DFT results

InNi2Hf2Sb (I-42d, #122) by r2SCAN shifted to the HSE06 gap => refractive index at long wavelengths 4.54, electronic permittivity 20.6, refractive index at 589 nm 4.40, birefringence at long wavelengths 0.003, birefringence at 589 nm 0.211, onset of direct absorption at 1 per μm 0.74 eV
MgScMoO4 (Imma) by r2SCAN+U shifted to the HSE06 gap => refractive index at long wavelengths 2.09, electronic permittivity 4.35, refractive index at 589 nm 2.16, birefringence at long wavelengths 0.059, birefringence at 589 nm 0.086, Abbe number 18
IrRbTe2 (R-3m, #166) by r2SCAN+rVV10 shifted to the HSE06 gap => refractive index at long wavelengths 3.22, electronic permittivity 10.4, refractive index at 589 nm 4.30, birefringence at long wavelengths 0.605, birefringence at 589 nm 1.753, onset of direct absorption at 1 per μm 1.68 eV
SrHF (P4/nmm) by r2SCAN shifted to the HSE06 gap => refractive index at long wavelengths 1.62, electronic permittivity 2.61, refractive index at 589 nm 1.64, birefringence at long wavelengths 0.024, birefringence at 589 nm 0.031, Abbe number 33
CeLaO2Te (I4mm, #107) by r2SCAN shifted to the HSE06 gap => refractive index at long wavelengths 2.26, electronic permittivity 5.13, refractive index at 589 nm 2.34, birefringence at long wavelengths 0.100, birefringence at 589 nm 0.113, Abbe number 20
OsSrTeO6 (P312, #149) by r2SCAN shifted to the HSE06 gap => refractive index at long wavelengths 4.00, electronic permittivity 16.0, refractive index at 589 nm 2.22, birefringence at long wavelengths 2.626, birefringence at 589 nm 0.198, onset of direct absorption at 1 per μm 0.41 eV
ordered Mg0.5Cd0.5SnAs2 (I-4, #82) by r2SCAN+rVV10 shifted to the HSE06 gap => refractive index at long wavelengths 3.32, electronic permittivity 11.0, refractive index at 589 nm 4.17, birefringence at long wavelengths 0.032, birefringence at 589 nm 0.194, onset of direct absorption at 1 per μm 0.94 eV
CaAgAs (Pnma) by r2SCAN shifted to the HSE06 gap => refractive index at long wavelengths 3.57, electronic permittivity 12.7, refractive index at 589 nm 4.32, birefringence at long wavelengths 0.146, birefringence at 589 nm 1.145, onset of direct absorption at 1 per μm 0.50 eV
scandium(III) molybdate (Pbcn, #60) by r2SCAN shifted to the HSE06 gap => refractive index at long wavelengths 1.86, electronic permittivity 3.45, refractive index at 589 nm 1.90, birefringence at long wavelengths 0.010, birefringence at 589 nm 0.011, Abbe number 26
SbOF3 (P21/c) by r2SCAN+rVV10 shifted to the HSE06 gap => refractive index at long wavelengths 1.62, electronic permittivity 2.63, refractive index at 589 nm 1.64, birefringence at long wavelengths 0.080, birefringence at 589 nm 0.082, Abbe number 42
C8H8I2 (P21/c, #14) by r2SCAN+rVV10 shifted to the HSE06 gap => refractive index at long wavelengths 1.99, electronic permittivity 3.94, refractive index at 589 nm 2.09, birefringence at long wavelengths 0.433, birefringence at 589 nm 0.570, Abbe number 12
UMg2TeO8 (Cmmm, #65) by r2SCAN shifted to the HSE06 gap => refractive index at long wavelengths 1.98, electronic permittivity 3.90, refractive index at 589 nm 2.03, birefringence at long wavelengths 0.230, birefringence at 589 nm 0.259, Abbe number 25
C11H9ClO4 (P21) by r2SCAN+rVV10 shifted to the HSE06 gap => refractive index at long wavelengths 1.91, electronic permittivity 3.66, refractive index at 589 nm 2.08, birefringence at long wavelengths 0.641, birefringence at 589 nm 0.942, onset of direct absorption at 1 per μm 2.93 eV
KLiFeCl4 (P21) by r2SCAN+U+rVV10 shifted to the HSE06 gap => refractive index at long wavelengths 1.73, electronic permittivity 3.00, refractive index at 589 nm 1.76, birefringence at long wavelengths 0.022, birefringence at 589 nm 0.025, Abbe number 36
PtRa2H6 (Cmce, #64) by r2SCAN shifted to the HSE06 gap => refractive index at long wavelengths 2.22, electronic permittivity 4.93, refractive index at 589 nm 2.39, birefringence at long wavelengths 0.165, birefringence at 589 nm 0.299, Abbe number 7.2
SnPbK2Br6 (R3, #146) by r2SCAN+rVV10 shifted to the HSE06 gap => refractive index at long wavelengths 2.06, electronic permittivity 4.25, refractive index at 589 nm 2.23, birefringence at long wavelengths 0.024, birefringence at 589 nm 0.035, onset of direct absorption at 1 per μm 2.65 eV
NbSb3(PO4)6 (R3) by r2SCAN shifted to the HSE06 gap => refractive index at long wavelengths 1.77, electronic permittivity 3.13, refractive index at 589 nm 1.82, birefringence at long wavelengths 0.016, birefringence at 589 nm 0.016, onset of direct absorption at 1 per μm 3.02 eV
alpha-molybdenum(III) chloride by r2SCAN+U+rVV10 shifted to the HSE06 gap => refractive index at long wavelengths 2.05, electronic permittivity 4.19, refractive index at 589 nm 2.12, birefringence at long wavelengths 0.070, birefringence at 589 nm 0.086, Abbe number 19
PuPbLi2Br8 (P-1, #2) by r2SCAN+rVV10 shifted to the HSE06 gap => refractive index at long wavelengths 2.04, electronic permittivity 4.17, refractive index at 589 nm 2.04, birefringence at long wavelengths 0.127, birefringence at 589 nm 0.223, onset of direct absorption at 1 per μm 1.66 eV
FeMgNaF6 (P321, #150) by r2SCAN+U shifted to the HSE06 gap => refractive index at long wavelengths 1.44, electronic permittivity 2.07, refractive index at 589 nm 1.45, birefringence at long wavelengths 0.017, birefringence at 589 nm 0.018, Abbe number 56
Cu2Bi5Rb3S10 (Pnnm, #58) by r2SCAN shifted to the HSE06 gap with spin–orbit coupling => refractive index at long wavelengths 3.03, electronic permittivity 9.19, refractive index at 589 nm 3.73, birefringence at long wavelengths 0.223, birefringence at 589 nm 0.382, onset of direct absorption at 1 per μm 1.15 eV
K3TcO2C4N4 (P-1, #2) by r2SCAN shifted to the HSE06 gap => refractive index at long wavelengths 1.71, electronic permittivity 2.92, refractive index at 589 nm 1.75, birefringence at long wavelengths 0.189, birefringence at 589 nm 0.238, Abbe number 23
ordered Ba3Sb1.5P0.5 (P21/c, #14) by r2SCAN+rVV10 shifted to the HSE06 gap => refractive index at long wavelengths 2.80, electronic permittivity 7.87, refractive index at 589 nm 3.78, birefringence at long wavelengths 0.093, birefringence at 589 nm 0.269, onset of direct absorption at 1 per μm 1.53 eV
NaLiPbCl4 (Imma) by r2SCAN shifted to the HSE06 gap with spin–orbit coupling => refractive index at long wavelengths 1.84, electronic permittivity 3.39, refractive index at 589 nm 1.90, birefringence at long wavelengths 0.024, birefringence at 589 nm 0.030, Abbe number 21
WMoS4 (P-6m2) by r2SCAN+rVV10 shifted to the HSE06 gap => refractive index at long wavelengths 3.39, electronic permittivity 11.5, refractive index at 589 nm 4.16, birefringence at long wavelengths 0.755, birefringence at 589 nm 1.541, onset of direct absorption at 1 per μm 2.12 eV
Cs2VCl6 (I4/mmm) by r2SCAN+U+rVV10 shifted to the HSE06 gap => refractive index at long wavelengths 1.87, electronic permittivity 3.51, refractive index at 589 nm 1.96, birefringence at long wavelengths 0.038, birefringence at 589 nm 0.051, onset of direct absorption at 1 per μm 2.69 eV
NiLuCsO3 (Cmcm, #63) by r2SCAN+U shifted to the HSE06 gap => refractive index at long wavelengths 1.87, electronic permittivity 3.51, refractive index at 589 nm 1.91, birefringence at long wavelengths 0.094, birefringence at 589 nm 0.110, Abbe number 29
C14H32Gd2O28 (P-1, #2) by r2SCAN+rVV10 shifted to the HSE06 gap => refractive index at long wavelengths 1.60, electronic permittivity 2.55, refractive index at 589 nm 1.61, birefringence at long wavelengths 0.047, birefringence at 589 nm 0.050, Abbe number 63
NpAg2Sr2S5 (C2/m, #12) by r2SCAN shifted to the HSE06 gap => refractive index at long wavelengths 2.45, electronic permittivity 6.02, refractive index at 589 nm 2.74, birefringence at long wavelengths 0.113, birefringence at 589 nm 0.261, onset of direct absorption at 1 per μm 2.21 eV
Na4CmO4 (C2/m, #12) by r2SCAN shifted to the HSE06 gap => refractive index at long wavelengths 1.87, electronic permittivity 3.49, refractive index at 589 nm 1.86, birefringence at long wavelengths 0.243, birefringence at 589 nm 0.486, onset of direct absorption at 1 per μm 1.87 eV
CsSO3Cl (P21/c, #14) by r2SCAN shifted to the HSE06 gap => refractive index at long wavelengths 1.62, electronic permittivity 2.63, refractive index at 589 nm 1.64, birefringence at long wavelengths 0.071, birefringence at 589 nm 0.079, Abbe number 55
ordered Ga0.5Al0.5Sb (I-42d, #122) by r2SCAN+rVV10 shifted to the HSE06 gap => refractive index at long wavelengths 3.40, electronic permittivity 11.6, refractive index at 589 nm 4.33, birefringence at long wavelengths 0.009, birefringence at 589 nm 0.002, onset of direct absorption at 1 per μm 1.65 eV